{"formula": "Na3Tl2NiO6", "sg": "C2/m", "xc": "r2SCAN+U", "number of 2p electrons per oxygen atom in filled states": 5.0, "centre of gravity of the occupied O 2p states with respect to the top of the valence band [eV]": -2.19}
{"formula": "BiAsSe3", "sg": "P21/m", "case": "As vacancy, in the growth that favours it most", "xc": "r2SCAN+rVV10 with HSE06 band edges", "remark": "By its imaginary polar vibration the perfect crystal would distort at 0 K, and these numbers are for the undistorted form", "defect formation energy at mid-gap [eV]": -0.04}
{"formula": "TlCoF6", "sg": "R-3", "xc": "DFT (r2SCAN)", "remark": "doubtful: the run may have ended in a false, metastable or unconverged electronic or spin state", "D(E) averaged from about 0.2 eV below to about 0.2 eV above EF [states/eV per atom]": 0.591, "spin polarisation near the Fermi level [%]": -100}
{"formula": "Lu3U2O10", "sg": "C2/m", "xc": "r2SCAN+U", "effective mass of holes at 3° to the ab-plane normal [m0]": 4.5, "mh* along b [m0]": 8.1}
{"formula": "Mg2MnSnO6", "sg": "R3", "case": "at T = 600 K", "xc": "r2SCAN+U", "κL along a in a single 100 nm grain [W m-1 K-1]": 4.4, "phonon thermal conductivity in the b direction inside one 100 nm grain [W m-1 K-1]": 4.4, "lattice thermal conductivity along the c axis within a single 100 nm grain [W m-1 K-1]": 4.5}
{"formula": "Ca2Au4AlSi3", "sg": "P-4m2", "xc": "DFT (r2SCAN)", "average QTAIM charge of Ca [e]": 1.44, "average QTAIM charge of Au [e]": -1.45, "average QTAIM charge of Al [e]": 1.81, "average QTAIM charge of Si [e]": 0.36}
{"formula": "ordered Mg0.5Zn0.5S", "sg": "Pna21", "xc": "DFT (r2SCAN)", "elastic modulus c44 [GPa]": 23.9, "elastic modulus c55 [GPa]": 22.4, "elastic modulus c66 [GPa]": 26.3}
{"formula": "BaCuS3", "sg": "P21", "xc": "r2SCAN+rVV10", "averaged Ba self-IFC [N/m]": 66, "averaged Cu self-IFC [N/m]": 105, "averaged S self-IFC [N/m]": 120}